Computed values

KLiCdSe2 (P3m1) was studied in r2SCAN+rVV10, where its main component Vzz of the EFG tensor at K equals -1.05 ×10²¹ V/m², its ηQ(K) equals 0.00, its magnitude of the K quadrupole coupling constant equals 1.53 MHz, its K NQR frequency ν_NQR (highest line) equals 0.766 MHz, its main component Vzz of the EFG tensor at Li equals 0.152 ×10²¹ V/m² and its ηQ(Li) equals 0.00.